Computed values

[PBEsol+DMFT] Ca3CrN3 [#63]: electronic heat capacity coefficient γ = 29.743 mJ/(mol K²)
[r²SCAN] PtAlO4 [I41md]: vibrational entropy (50 K) = 2.4 J/(mol K), vibrational entropy (100 K) = 13.8 J/(mol K), vibrational entropy (200 K) = 48.0 J/(mol K), vibrational entropy (298 K) = 82.8 J/(mol K), vibrational entropy (600 K) = 166.2 J/(mol K), vibrational entropy (1000 K) = 237.6 J/(mol K)
[r²SCAN] CoAl2Cr3S8 [R3m]: isochoric heat capacity (50 K) = 38 J/(mol K), isochoric heat capacity (100 K) = 134 J/(mol K), isochoric heat capacity (200 K) = 258 J/(mol K), isochoric heat capacity (298 K) = 302 J/(mol K), isochoric heat capacity (600 K) = 336 J/(mol K), isochoric heat capacity (1000 K) = 344 J/(mol K)
[r²SCAN] S5SiY6 [#12]: energy above hull = 0.0 meV/atom, cohesive energy = 5.77 eV/atom, states at Fermi level = 0.35 per eV per atom, unenhanced Sommerfeld coefficient = 9.8 mJ/(mol K²), density = 4.57 g/cm³
[PBEsol+DMFT] AgNiPt4 (101) surface [#123], film 10.7 angstroms in thickness: electronic heat capacity coefficient γ = 30.768 mJ/(mol K²)
[r²SCAN] La2MgSn8 [#123]: energy above hull = 69 meV/atom, cohesive energy = 3.62 eV/atom, states at Fermi level = 0.50 per eV per atom, unenhanced Sommerfeld coefficient = 12.9 mJ/(mol K²), density = 6.81 g/cm³, formation energy with spin-orbit coupling = -0.375 eV/atom
[PBEsol+DMFT] CaGeNiPdSi [#129], (1,1) superlattice: electronic heat capacity coefficient γ = 6.150 mJ/(mol K²)
[r2SCAN+rVV10] Se2Si [#122]: vibrational entropy (50 K) = 13.5 J/(mol K), vibrational entropy (100 K) = 35.7 J/(mol K), vibrational entropy (200 K) = 70.5 J/(mol K), vibrational entropy (298 K) = 95.4 J/(mol K), vibrational entropy (600 K) = 144.3 J/(mol K), vibrational entropy (1000 K) = 181.8 J/(mol K) [experiment: Se2Si (phase not stated): standard entropy = 94.2 J/(mol K) (298 K)]
[GGA-PBEsol] MgSnN2 [P3m1]: entropy at 298.15 K = 73.28 J/(mol K)
[r2SCAN+U+rVV10] Cl9Cr2GaRb3 [#164]: energy above hull = 55 meV/atom, states at Fermi level = 0.10 per eV per atom, unenhanced Sommerfeld coefficient = 3.6 mJ/(mol K²), density = 3.34 g/cm³
[r2SCAN, quasi-harmonic to first order, at constant pressure, with the electrons' part, if any] Be6Ge2O12Ti [#2]: heat capacity at constant pressure at 300 K by r2SCAN = 317 J/(mol K)
[r²SCAN] Ba3In3Pd [#12]: energy above hull = 44 meV/atom, cohesive energy = 3.07 eV/atom, states at Fermi level = 0.75 per eV per atom, unenhanced Sommerfeld coefficient = 12.32 mJ/(mol K²), density = 5.79 g/cm³
[PBEsol+DMFT] CoTeBr [Pmmn]: electronic heat capacity coefficient γ = 3.504 mJ/(mol K²)
[PBEsol+DMFT] Br6MgV [#148]: electronic heat capacity coefficient γ = 71.952 mJ/(mol K²)
[r²SCAN] Ba2Nb4O9Ta [#123]: energy above hull = 0.0 meV/atom, cohesive energy = 6.80 eV/atom, states at Fermi level = 0.14 per eV per atom, unenhanced Sommerfeld coefficient = 5.1 mJ/(mol K²), density = 7.54 g/cm³, formation energy with spin-orbit coupling = -2.843 eV/atom
[r²SCAN] Co2N [P-31m]: energy above hull = 208 meV/atom, cohesive energy = 4.54 eV/atom, states at Fermi level = 0.90 per eV per atom, unenhanced Sommerfeld coefficient = 6.39 mJ/(mol K²), density = 8.08 g/cm³ [experiment: Co2N (Pnnm): density = 7.66 g/cm³ (X-ray density)]
[r²SCAN] Hg-1212 (Ba2CaCu2HgO6): vibrational entropy (50 K) = 36 J/(mol K), vibrational entropy (100 K) = 106 J/(mol K), vibrational entropy (200 K) = 232 J/(mol K), vibrational entropy (298 K) = 328 J/(mol K), vibrational entropy (600 K) = 520 J/(mol K), vibrational entropy (1000 K) = 668 J/(mol K)
[first-order quasi-harmonic phonons in HSE06 (with r2SCAN's k-mesh correction)] S2Sc3Se [#164]: mean linear thermal expansion at 300 K by HSE06 = 14.6 10⁻⁶/K, mean linear thermal expansion from 300 to 1000 K by HSE06 = 15.6 10⁻⁶/K, mean Grüneisen parameter at 300 K by HSE06 = 2.08, thermal pressure coefficient at 300 K by HSE06 = 4.34 MPa/K, Reuss bulk modulus at 300 K by HSE06 = 95.6 GPa, heat capacity at constant pressure at 300 K by HSE06 = 142.8 J/(mol K)
[r²SCAN] Co3Zr [#166]: energy above hull = 49 meV/atom, cohesive energy = 5.13 eV/atom, states at Fermi level = 1.05 per eV per atom, unenhanced Sommerfeld coefficient = 9.88 mJ/(mol K²), density = 8.33 g/cm³
[r2SCAN+rVV10] ordered SrTe0.75Se0.25 [#13]: vibrational entropy (50 K) = 14.2 J/(mol K), vibrational entropy (100 K) = 38.0 J/(mol K), vibrational entropy (200 K) = 69.2 J/(mol K), vibrational entropy (298 K) = 88.4 J/(mol K), vibrational entropy (600 K) = 123.0 J/(mol K), vibrational entropy (1000 K) = 148.4 J/(mol K)
[r²SCAN] ordered Ba0.5Ca0.5Ag5 [#47]: energy above hull = 2 meV/atom, cohesive energy = 2.90 eV/atom, states at Fermi level = 0.36 per eV per atom, unenhanced Sommerfeld coefficient = 5.10 mJ/(mol K²), density = 8.01 g/cm³
[r2SCAN+rVV10] BiGaGe2 [#122]: energy above hull = 108 meV/atom, cohesive energy = 3.32 eV/atom, states at Fermi level = 0.07 per eV per atom, unenhanced Sommerfeld coefficient = 0.68 mJ/(mol K²), density = 6.49 g/cm³, formation energy with spin-orbit coupling = 0.130 eV/atom
[r2SCAN+rVV10] amorphous Al29Ti27Zr25Hf19 oxide (remark: a learned potential made the glass): vibrational entropy at 300 K = 2.04 k_B per atom, zero-point energy = 76.3 meV/atom
[r²SCAN] AlY2Zr [#44]: energy above hull = 124 meV/atom, cohesive energy = 4.54 eV/atom, states at Fermi level = 0.70 per eV per atom, unenhanced Sommerfeld coefficient = 6.60 mJ/(mol K²), density = 4.76 g/cm³